We ran PET-OMat-S (machine-learned potential) on Zr₈FeCoZn₂ [I4/mmm, tetragonal] and found that its shear modulus (VRH average) is 32.31 GPa, its aggregate Young's modulus Y (VRH) is 87.60 GPa, its elastic constant C11 is 139.5 GPa, its elastic constant C12 is 92.11 GPa, its elastic constant C13 is 79.37 GPa and its elastic constant C33 is 132.0 GPa.
When FePtPdNi [P2/m, monoclinic] is calculated with EAM (force field), the shear modulus (VRH average) is 53.90 GPa, the aggregate Young's modulus Y (VRH) is 147.9 GPa, the Poisson's ratio ν_H in the Hill approximation is 0.372, the polycrystalline P-wave velocity is 4.433 km/s, the polycrystalline transverse sound velocity is 2.000 km/s and the Debye temperature (elastic) is 286.9 K.
We ran GGA-PBEsol on Sr₂AuP [R3m, rhombohedral] and found that its shear modulus (VRH average) is 16.72 GPa, its aggregate Young's modulus Y (VRH) is 43.18 GPa, its elastic constant C11 is 58.52 GPa, its elastic constant C12 is 25.83 GPa and its elastic constant C13 is 22.39 GPa.
We ran r2SCAN meta-GGA on Ag₂Al₂TeSe₃ [Fmm2, orthorhombic] and found that its shear modulus (VRH average) is 17.65 GPa, its aggregate Young's modulus Y (VRH) is 47.84 GPa, its ΔH_mix relative to AgAlSe₂ (P4̄m2) and AgAlTe₂ (P4̄m2) is 9.186 meV atom⁻¹, its Poisson's ratio ν_H in the Hill approximation is 0.355, its polycrystalline P-wave velocity is 3.938 km/s and its polycrystalline transverse sound velocity is 1.865 km/s.
We ran r2SCAN meta-GGA on CaO [P63/mmc] and found that its shear modulus (VRH average) is 66.91 GPa, its aggregate Young's modulus Y (VRH) is 167.6 GPa, its elastic constant C11 is 209.7 GPa, its elastic constant C12 is 78.21 GPa and its elastic constant C13 is 32.12 GPa. In experiments on CaO (Fm-3m), the Young's modulus is 200 GPa (ceramic). In experiments on CaO (lime, Fm-3m), the shear modulus is 81.2 GPa (298 K).
When ordered HgS₀.₆Te₀.₄ [R3m, rhombohedral] is calculated with Stillinger-Weber (force field), the shear modulus (VRH average) is 16.47 GPa, the aggregate Young's modulus Y (VRH) is 44.79 GPa, the elastic constant C11 is 72.31 GPa, the elastic constant C12 is 41.17 GPa, the elastic constant C13 is 41.40 GPa and the elastic constant C33 is 87.05 GPa.
When ScCo₂Al₅ [I4/mmm, tetragonal] is calculated with PET-OMat-S (machine-learned potential), the shear modulus (VRH average) is 78.10 GPa, the aggregate Young's modulus Y (VRH) is 188.5 GPa, the elastic constant C11 is 211.5 GPa, the elastic constant C12 is 46.91 GPa, the elastic constant C13 is 67.86 GPa and the elastic constant C33 is 176.0 GPa.
We ran PET-MAD-S 1.6 (machine-learned potential) on Cs₂KTlF₄ [Cm, monoclinic] and found that its shear modulus (VRH average) is 6.54 GPa, its aggregate Young's modulus Y (VRH) is 17.66 GPa, its highest zone-center phonon frequency of the computed cell is 229.6 cm⁻¹, its ΔH_mix relative to Cs₃TlF₄ (R3m) and K₃TlF₄ (R3m) is 31.46 meV atom⁻¹, its Poisson's ratio ν_H in the Hill approximation is 0.349 and its polycrystalline P-wave velocity is 2.390 km/s.
When AlGa₃Sb₃P [R3m, rhombohedral] is calculated with PET-OMat-S (machine-learned potential), the shear modulus (VRH average) is 30.81 GPa, the aggregate Young's modulus Y (VRH) is 76.82 GPa, the highest zone-center phonon frequency of the computed cell is 355.9 cm⁻¹, the ΔH_mix relative to Ga₄Sb₃P (P4̄3m) and Al₄Sb₃P (P4̄3m) is 0.860 meV atom⁻¹, the Poisson's ratio ν_H in the Hill approximation is 0.247 and the empirically estimated Vickers hardness is 4.652 GPa.
When Ca₂La₄In₂SO [I4/mmm, tetragonal] is calculated with MACE-MPA-0 (machine-learned potential), the shear modulus (VRH average) is 26.55 GPa, the aggregate Young's modulus Y (VRH) is 68.10 GPa, the highest zone-center phonon frequency of the computed cell is 303.7 cm⁻¹, the Poisson's ratio ν_H in the Hill approximation is 0.283, the polycrystalline P-wave velocity is 4.054 km/s and the polycrystalline transverse sound velocity is 2.232 km/s.
We ran rVV10 on RhClBr₂ [C2/m, monoclinic] and found that its shear modulus (VRH average) is 12.06 GPa, its aggregate Young's modulus Y (VRH) is 31.32 GPa, its highest zone-center phonon frequency of the computed cell is 281.1 cm⁻¹ and its Poisson's ratio ν_H in the Hill approximation is 0.298.
We ran PET-OMAD-S (machine-learned potential) on In₂Ga₃P₂As₃ [R3m, rhombohedral] and found that its shear modulus (VRH average) is 32.58 GPa, its aggregate Young's modulus Y (VRH) is 83.54 GPa, its elastic constant C11 is 112.3 GPa, its elastic constant C12 is 41.49 GPa, its elastic constant C13 is 34.96 GPa and its elastic constant C33 is 128.3 GPa.